DFT results

Q: What does DFT-r2SCAN give for rhombohedral Pb2MgTeO6 (space group R-3, rhombohedral)?
A: The electrons per atom (filled shells, Pb 6s) is 1.9, the band centre from the valence band top (filled shells, Pb 6s) is -5.42 eV, the electrons per atom (filled shells, Pb 6p) is 0.9, the band centre from the valence band top (filled shells, Pb 6p) is -3.09 eV, the electrons per atom (filled shells, Te 5s) is 0.7 and the band centre from the valence band top (filled shells, Te 5s) is -9.52 eV.

Task: estimate the DFT-HSE06 result for F on O's site in BaSi4O9 (space group P-6c2) (site 6k at 0.4 0.26 0.25).
Answer: transition level above valence band (+1/-1) 3.93 eV and transition level below conduction band (+1/-1) 2.25 eV

Task: estimate the DFT-PBEsol result for rhombohedral Mg3ZnO4 (space group R-3m, rhombohedral).
Answer: lowest optical phonon at the zone centre (negative if imaginary) 126.2 cm⁻¹, mean lattice thermal conductivity at 300 K 11.19 W/(m K), lattice thermal conductivity across the c axis at 300 K 14.02 W/(m K), lattice thermal conductivity along the c axis at 300 K 5.528 W/(m K) and mean lattice thermal conductivity at 300 K with a single isotope of each element 11.67 W/(m K)

Task: estimate the AMSET (on r2SCAN's bands) result for tetragonal SiS2 (space group P42/nmc, tetragonal) (wavelength: 248, thickness: 2000, diameter: 50, bias: 3, gap: HSE06, bands: semilocal).
Answer: mobility of electrons in the photodiode 138.8 cm²/(V s) and mobility of holes in the photodiode 34.6 cm²/(V s)

Task: estimate the r2SCAN+rVV10 result for the (10-1) triclinic C18H10Cl8CuF4N2S2 surface (space group P-1, triclinic) (top layer H, then Cl).
Answer: tensile surface stress averaged over directions 0.0 N/m

Q: What does LAK give for A15 V3Ga?
A: The energy of formation is -0.24 eV per atom.

Q: What does DFT-r2SCAN give for rhombohedral SrCaCd2O4 (space group R-3m, rhombohedral)?
A: The theoretical Kane energy of the transition across the least direct gap is 0.02 eV.

Task: estimate the DFT-r2SCAN result for orthorhombic YIrB4 (space group Cmmm, orthorhombic).
Answer: interband ε2 (3 eV) 14 and interband ε2 (5 eV) 11

Q: What does DFT-r2SCAN give for the (20-1) monoclinic Rb2Gd4Cu4S9 surface (space group C2/m, monoclinic) (top layer S, then S and Cu, from the bulk band edges)?
A: The surface electron affinity is 4.05 eV.

Q: What does DFT-r2SCAN give for orthorhombic La2PdAg3 (space group Pmm2, orthorhombic)?
A: The plasma frequency is 4.08 eV, the rms Fermi velocity is 4.48 ×10⁵ m/s, the resistivity times mean free path is 14.3 ×10⁻¹⁶ Ω m², the lowest plasma frequency is 3.40 eV, the highest plasma frequency is 4.43 eV and the resistivity times mean free path along best axis is 12.4 ×10⁻¹⁶ Ω m².

Task: estimate the TPSS result for orthorhombic VPd3 (space group Fmmm, orthorhombic).
Answer: net moment 0.00 μB per atom

Q: What does DFT-r2SCAN give for orthorhombic Pt2InGe (space group Pmmn, orthorhombic)?
A: The colour CIELAB (L*) is 78, the colour CIELAB (a*) is 3, the colour CIELAB (b*) is 2 and the colour CIELAB (C*) is 4.